Computed values

[hybrid DFT (HSE06)] AgCO3 (C2/c): ion-clamped dielectric constant = 5.74, optical index n = 2.40, birefringence Δn = 1.002, reflectance R (hν < Eg) = 0.169, electronic polarizability = 8.53 Å³ per formula unit
[hybrid DFT (HSE06)] W11MoO36 (Pmmm, No. 47): ion-clamped dielectric constant = 6.09, optical index n = 2.47, birefringence Δn = 0.135, reflectance R (hν < Eg) = 0.179, electronic polarizability = 108 Å³ per formula unit